Calculations on terbium oxide chloride (TbOCl) (No. 129) with DFT-r2SCAN yield an isochoric heat capacity (50 K) of 16.5 J/(mol K), an isochoric heat capacity (100 K) of 36.6 J/(mol K), an isochoric heat capacity (200 K) of 56.1 J/(mol K), an isochoric heat capacity (298 K) of 64.5 J/(mol K), an isochoric heat capacity (600 K) of 71.7 J/(mol K) and an isochoric heat capacity (1000 K) of 73.8 J/(mol K).